[SevenNet-l3i5 (machine-learned potential)] KLaZr2O6 (space group Fm-3m): unit cell volume = 586.5 Å³, number of formula units Z = 4
[EAM (force field)] Al2Cu (space group I41/amd) (remark: doubtful: it relaxed to a cell whose proportions differ from the given one's by over 8%): unit cell volume (12 atoms) = 192.7 Å³, volume per atom = 16.06 Å³
[DFT (PBEsol)] ZrIr2In (space group Pmmm, no. 47): unit cell volume (4 atoms) = 67.77 Å³
[SevenNet-0 (machine-learned potential)] Nb10FeCo (space group I4/mmm): unit cell volume (Z = 2) = 409.8 Å³
[DFT (PBEsol)] Be2SnGeP4 (space group I-4, no. 82): unit cell volume = 294.0 Å³, number of formula units Z = 2
[r2SCAN meta-GGA] La7Y2BiP6S2 (space group R-3, no. 148): unit cell volume (hexagonal axes) = 1466 Å³, number of formula units Z = 3
[rMS-RPBEl] MnNiAl (space group P4/nmm, no. 129): unit cell volume = 68.64 Å³, number of atoms in the cell = 6
[DFT (PBEsol)] SrCaPb2O6 (space group I-42m, no. 121): unit cell volume = 287.4 Å³, number of formula units Z = 2
[PET-OMAD-S (machine-learned potential)] HfNb (space group R-3m, no. 166): unit cell volume (hexagonal axes) = 118.0 Å³, number of atoms in the cell = 6
[r2SCAN meta-GGA] PdBi (space group P6_3/mmc, no. 194): unit cell volume = 180.9 Å³, number of formula units Z = 4, volume per atom = 22.61 Å³
[r2SCAN meta-GGA] NiAl2S4 (space group P3m1, no. 156): unit cell volume = 268.5 Å³, number of atoms in the cell = 14, volume per atom = 19.18 Å³
[r2SCAN meta-GGA] Sr2IrSiSe6 (space group P2_1, no. 4): unit cell volume (Z = 8) = 2130 Å³
[rVV10] C6Br6 (space group P21/c): unit cell volume = 494.3 Å³, number of formula units Z = 2, volume per atom = 20.60 Å³
[r2SCAN meta-GGA] Mg2Si (space group Pnma): unit cell volume (Z = 4) = 233.3 Å³, volume per atom = 19.44 Å³
[r2SCAN meta-GGA] Sr2Al6O11 (space group Pnnm): unit cell volume = 899.8 Å³, number of formula units Z = 4
[r2SCAN+rVV10] CdI2-type platinum diselenide (remark: doubtful: it relaxed to a cell whose proportions differ from the given one's by over 8%): unit cell volume = 63.99 Å³, number of formula units Z = 1, volume per atom = 21.33 Å³
[r2SCAN meta-GGA] AgP2 (silver diphosphide) (space group P2_1/c, no. 14): unit cell volume = 227.4 Å³, number of atoms in the cell = 12
[r2SCAN+rVV10] HfPdAuGa (space group F-43m, no. 216): unit cell volume = 268.6 Å³, number of formula units Z = 4
[r2SCAN+rVV10] GaSiO3 (space group P-31m, no. 162): unit cell volume = 113.5 Å³, number of atoms in the cell = 10, volume per atom = 11.35 Å³
[r2SCAN meta-GGA] Sr2Ni3Sb2O12 (space group C2/m, no. 12): unit cell volume (38 atoms) = 508.8 Å³
[r2SCAN meta-GGA] Hf5BN4 (space group I4/m): unit cell volume = 240.8 Å³, number of atoms in the cell = 20
[HSE06 hybrid DFT] Nb3Ge (niobium-germanium) (space group Cmcm, no. 63): unit cell volume (Z = 4) = 270.8 Å³
[DFT (PBEsol)] MgIrAgIn (space group P4_2/mmc, no. 131): unit cell volume = 133.7 Å³, number of atoms in the cell = 8, volume per atom = 16.72 Å³
[r2SCAN meta-GGA] ScAlN2 (space group P4/mmm, no. 123): unit cell volume = 40.11 Å³, number of atoms in the cell = 4, volume per atom = 10.03 Å³
[r2SCAN meta-GGA] Li4SnIrO6 (space group C2): unit cell volume = 231.1 Å³, number of formula units Z = 2, volume per atom = 9.630 Å³
[HSE06+D3] SiSSe (space group C2/m, no. 12): unit cell volume = 337.7 Å³, number of formula units Z = 4, volume per atom = 28.14 Å³
[HSE06 hybrid DFT] MnFe2Si (space group Fm-3m, no. 225) (remark: doubtful): unit cell volume (16 atoms) = 198.4 Å³, volume per atom = 12.40 Å³
[r2SCAN meta-GGA] hexagonal hafnium diboride: unit cell volume = 29.64 Å³, number of atoms in the cell = 3
[DFT (PBEsol)] CuAl7 (space group P-1, no. 2): unit cell volume (Z = 1) = 123.7 Å³
[r2SCAN meta-GGA] WFe3Ir4 (space group C2/m): unit cell volume = 219.5 Å³, number of atoms in the cell = 16
[DFT (PBEsol)] ZrSiC2 (space group P3m1, no. 156): unit cell volume (12 atoms) = 157.4 Å³
[r2SCAN+rVV10] Ba8Ag7PbTe8F8 (space group I-4m2, no. 119): unit cell volume = 1621 Å³, number of formula units Z = 2, volume per atom = 25.33 Å³